formula, space group, theory, result
Li2Sn5, P4/mbm, r2SCAN+rVV10, unit cell volume (Z = 2) 323.7 Å³
CaBi2I4, #11, r2SCAN+rVV10, unit-cell volume 577.6 Å³; number of atoms in the cell 14
CdHg3S3Te, R3m, Stillinger-Weber (force field), unit cell volume (hexagonal axes) 648.5 Å³; number of atoms in the cell 24
Li2AgPS4, #121, r2SCAN+D4, unit cell volume (Z = 2) 312.6 Å³